Calculated properties

## rhombohedral In6IrO12 in R-3, No. 148, In vacancy diffusion, ion charge: 3, path: the easiest
r2SCAN on a learned potential's paths results
Em: 1.85 eV

## F-43m BP(110) on P42/nmc HfO2(100)
r2SCAN+rVV10 results
work per unit area to separate the interface into two free surfaces: 1.24 J m⁻²
minimum interfacial distance: 1.42 Å
interface dipole: 2.51 eV

## tetragonal B2S2Se in I4_1md, No. 109
r²SCAN results
EFG tensor eigenvalue Vzz for B: -0.44 ×10²¹ V/m²
η of the EFG at B: 0.87
B NQCC (absolute value): 0.431 MHz
frequency of the uppermost B NQR line: 0.241 MHz
EFG tensor eigenvalue Vzz for Se: -34.7 ×10²¹ V/m²
η of the EFG at Se: 0.81

## orthorhombic Nd2S5Sn in Pbam, No. 55, 300 K
r²SCAN results
κL,a: 1.9 W/m-K
b-axis lattice thermal conductivity: 2.5 W/m-K
lattice thermal conductivity along [001]: 4.0 W/m-K

## trigonal Cu3LaS3 in P-31m, No. 162
r²SCAN results
αe: 0.934
conduction-band polaron binding energy: 29 meV
m*_pol (electron): 0.99 m_0
valence-band Fröhlich constant: 0.852
hole polaron binding energy: 27 meV
polaron-renormalised hole mass: 0.91 m_0

## Al
HSE06+D3 results
C44: 45.4 GPa
C66: 45.4 GPa
experiment: C44 = 28.4 GPa (fcc, single crystal, 298 K)

## tetragonal Ge3Ni4Sr2Zn in P-4m2, No. 115
r²SCAN results
average Bader charge of Sr: 1.36 e
average Bader charge of Ni: -0.39 e
average Bader charge of Zn: 0.06 e
average Bader charge of Ge: -0.40 e

## trigonal NbVW in P-3m1, No. 164
HSE results
remark: without LO-TO splitting
maximum zone-center phonon frequency (no LO-TO splitting): 279 cm^-1

## Ca3CdO4 in Pm-3m
vdW-DF results
bulk modulus B: 106 GPa

## monoclinic In3Mg4Pd2 in C2/m, No. 12
r²SCAN results
hyperbolic bandwidth: 0.00 eV
mean imaginary part of the interband dielectric function from 800 to 2500 nm: 45

## cubic Ba2O6SbTm in Fm-3m, No. 225
HSE results
remark: 4f levels left out
calculated bandgap energy: 5.53 eV

## Ca2InRuO6 in P21/c, at 600 K
r²SCAN results
κL,a: 2.6 W/m-K
b-axis lattice thermal conductivity: 2.6 W/m-K
lattice thermal conductivity along [001]: 2.6 W/m-K

## monoclinic GaLiO6Ti2 in C2/m, No. 12
GGA-PBEsol results
remark: without LO-TO splitting
maximum zone-center phonon frequency (no LO-TO splitting): 705 cm^-1

## tetragonal LaNiRuSi2 in I-4m2, No. 119
r²SCAN results
R at λ = 450 nm: 42 %
R at λ = 550 nm: 45 %
R at λ = 633 nm: 45 %
R at λ = 650 nm: 45 %

## triclinic C4H14F2N2O10P2U2 in P-1, No. 2
r2SCAN+rVV10 results
formation energy relative to the convex hull: 126 meV atom⁻¹
cohesive energy per atom: 4.84 eV per atom
crystal density: 3.77 g cm⁻³
ΔEf with SOC: -1.441 eV per atom

## tetragonal FeRh2 in I4_1/amd, No. 141
r²SCAN results
mean atomic volume: 13.4 A^3/atom